Computed values

* ClHg2P3 (C2/c), conduction electrons: HSE06 + SOC (PF/τ)_max (300 K) 4.6 ×10¹⁰ W/(m K² s), (PF/τ)_max (600 K) 14 ×10¹⁰ W/(m K² s), (PF/τ)_max (900 K) 28 ×10¹⁰ W/(m K² s)
* AgCr2O8Sc (I-4m2): DFT (r2SCAN) C11 180 GPa, C12 45.5 GPa, C13 86.9 GPa, C33 227 GPa, C44 24.7 GPa, C66 13.7 GPa
* Mg2O8V3 (C2/m): r2SCAN+U bulk modulus K 148 GPa
* (100) cubic Laves phase Fe2Sc surface: DFT (r2SCAN) work function Φ 3.55 eV
* SrRuO4 (I41/a): hybrid DFT (HSE06) magnitude of the largest Ru magnetic moment within atomic spheres 0.84 Bohr magnetons, magnitude of the largest O magnetic moment within atomic spheres 0.17 Bohr magnetons
* V0.25Hf0.75O2 (P2_1/c), random solid solution: DFT (r2SCAN) average Hf–O nearest-neighbor distance 2.12 Å, average V–O nearest-neighbor distance 1.98 Å
* CNZr6 (P312): DFT (PBEsol) formation energy from the elements -0.73 eV per atom
* AuIn5La6 (Immm): DFT (r2SCAN) magnetic moment 0.10 μB per atom